Compound & Symmetry & Theory & Conventional cell volume [Å³] & Number of formula units Z \\
\hline
NiPd$_{5}$Ag$_{2}$ & P2/m & r2SCAN & 120.7 & 1 \\